When NaBF4 (I41/a, No. 88) is calculated with r2SCAN, the cell volume V (24 atoms) is 254.9 Å³.